Calculated properties

Q: What does DFT-r2SCAN give for fluorite-type H2Y?
A: The nearest neighbours (Y–H) is 2.25 Å.

Q: What does DFT-r2SCAN give for Y4CoSe2S in P2/m?
A: The nearest neighbours (Y–Co) is 2.64 Å, the nearest neighbours (Y–S) is 2.82 Å and the nearest neighbours (Y–Se) is 2.90 Å.

Q: What does DFT-r2SCAN give for AgAu2Ge in Fm-3m, No. 225?
A: The nearest neighbours (Au–Ag) is 2.85 Å and the nearest neighbours (Au–Ge) is 2.85 Å.

Task: estimate the DFT-r2SCAN result for Fe2Pt6Rh in C2/m, No. 12.
Answer: nearest neighbours (Fe–Pt) 2.69 Å, nearest neighbours (Pt–Pt) 2.70 Å and nearest neighbours (Rh–Pt) 2.70 Å